formula & symmetry & experiment & theory & θCW [K] \\
\hline
CaW(PO4)2 & C2/m, No. 12 & - & r2SCAN+U & -37 \\
KGdThTe6 & Amm2, No. 38 & - & r2SCAN+rVV10 & -4.1 \\
Sc5Ga3 & C2/m, No. 12 & - & r2SCAN & 4.4 \\
SrCrF5 & C2/c, No. 15 & SrCrF5 (phase not stated): Curie-Weiss temperature = -18 K (magnetic susceptibility) & r2SCAN+U & -10 \\
NaFe3Br9 & Cc & - & r2SCAN+U+rVV10 & -148 \\
La3Zn2In2 & C2/m, No. 12 & - & r2SCAN & 78 \\
LaZnFeTiO6 & Pc, No. 7 & - & r2SCAN+U & -34 \\
Ba3ScMo2O9 & Cm, No. 8 & - & r2SCAN+U & -6.9 \\